Task: estimate the LC-ωPBE result for Fr2ZnCdSbAs (space group Cm).
Answer: conventional cell volume 851.4 Å³ and number of formula units Z 4

Task: estimate the r2SCAN+D3(BJ) result for PtSn$_{3}$S$_{8}$ (space group R-3m).
Answer: volume of the conventional unit cell (hexagonal axes, Z = 3) 804.3 Å³

Task: estimate the DFT-r2SCAN result for Al$_{3}$Ga$_{2}$CuMo$_{2}$ (space group P-4m2).
Answer: unit cell volume (Z = 1) 114.9 Å³ and volume per atom 14.36 Å³

Task: estimate the vdW-DF-cx result for InAu$_{2}$Ca (space group P4/mmm).
Answer: conventional cell volume (Z = 1) 85.22 Å³

Task: estimate the rVV10 result for Ga2Te2ClBr (space group Cm).
Answer: cell volume V 385.7 Å³, number of formula units Z 2 and volume per atom 32.14 Å³

Task: estimate the r2SCAN+U result for inverse spinel nickel(II) aluminate (space group Imma).
Answer: volume of the unit cell 264.9 Å³, number of atoms in the cell 28 and volume per atom 9.460 Å³

Q: What does BEEF-vdW give for PtPd5 (space group P-62m)?
A: The unit cell volume (6 atoms) is 95.01 Å³ and the volume per atom is 15.83 Å³.

Task: estimate the DFT-HSE06 result for SnGe (space group Cm).
Answer: unit cell volume 219.4 Å³, number of formula units Z 4 and volume per atom 27.43 Å³

Q: What does DFT-r2SCAN give for Ba$_{3}$ScCO$_{3}$F$_{7}$ (space group Cmcm)?
A: The volume of the conventional unit cell is 922.2 Å³, the number of formula units Z is 4 and the volume per atom is 15.37 Å³.

Q: What does DFT-r2SCAN give for Sn$_{4}$Cu$_{3}$Au (space group Pmma)?
A: The unit cell volume is 317.5 Å³, the number of atoms in the cell is 16 and the volume per atom is 19.85 Å³.

Task: estimate the optPBE-vdW result for ZnPb2SnTe4 (space group P2/m).
Answer: cell volume 259.5 Å³ and number of atoms in the cell 8

Task: estimate the DFT-PBE result for ordered SnTe$_{0.5}$S$_{0.5}$ (space group P4/mmm).
Answer: conventional cell volume (4 atoms) 117.3 Å³ and volume per atom 29.32 Å³

Q: What does DFT-PBEsol give for FeLa$_{2}$Ba (space group R-3m)?
A: The conventional cell volume (hexagonal axes) is 407.6 Å³, the number of atoms in the cell is 12 and the volume per atom is 33.97 Å³.

Q: What does rev-vdW-DF2 give for Mo$_{3}$TiSe$_{8}$ (space group Imm2)?
A: The unit cell volume is 497.6 Å³ and the number of formula units Z is 2.

Task: estimate the DFT-r2SCAN result for In$_{3}$P$_{2}$Sb (space group P31m).
Answer: volume of the unit cell 343.5 Å³, number of atoms in the cell 12 and volume per atom 28.63 Å³

Task: estimate the DFT-r2SCAN result for Ti$_{4}$C$_{2}$PSe (space group P-6m2).
Answer: cell volume V (8 atoms) 104.0 Å³ and volume per atom 13.00 Å³

Task: estimate the MACE-MPA-0 (machine-learned potential) result for antifluorite diberyllium carbide.
Answer: unit cell volume (12 atoms) 77.59 Å³

Q: What does PET-MAD-S 1.6 (machine-learned potential) give for Ti3MoSi2 (space group Fmm2)?
A: The unit-cell volume is 361.5 Å³, the number of formula units Z is 4 and the volume per atom is 15.06 Å³.

Q: What does DFT-r2SCAN give for Pt$_{9}$MnK$_{2}$Si$_{5}$ (space group C2)?
A: The volume of the conventional unit cell (Z = 2) is 636.5 Å³.

Q: What does N12-SX give for Rb4CdP2 (space group R-3m)?
A: The volume of the unit cell (hexagonal axes, 21 atoms) is 839.3 Å³.

Task: estimate the DFT-PBEsol result for tetragonal hafnium(II) hydride.
Answer: unit cell volume 50.78 Å³, number of formula units Z 2 and volume per atom 8.463 Å³

Q: What does DFT (LDA) give for ScAsSe3 (space group P21/m)?
A: The cell volume is 230.9 Å³ and the number of formula units Z is 2.

Q: What does PBE+D3(BJ) give for calcium subnitride (Ca$_{2}$N) (space group R-3m)?
A: The cell volume V (hexagonal axes, Z = 3) is 207.1 Å³.

Task: estimate the PBEsol+D3(BJ) result for InCaP (space group P3m1).
Answer: unit cell volume (3 atoms) 71.80 Å³